Computed values

Task: estimate the r²SCAN+rVV10 result for Na3Sc2PaTe6 (C2/m).
Answer: E_hull 20 meV/atom, cohesive energy 4.09 eV/atom, density of states at the Fermi level 0.55 per eV per atom, γ_band 15.6 mJ/(mol K²), volumetric mass density 5.40 g/cm³ and spin-orbit-corrected formation energy per atom -1.272 eV/atom